DFT results

According to r²SCAN, SnCuIrMg [No. 216] has a mean atoms-in-molecules (AIM) basin volume for Mg of 5.3 Å3, a mean atoms-in-molecules (AIM) basin volume for Ir of 25.7 Å3, a mean atoms-in-molecules (AIM) basin volume for Cu of 14.6 Å3 and a mean atoms-in-molecules (AIM) basin volume for Sn of 17.8 Å3.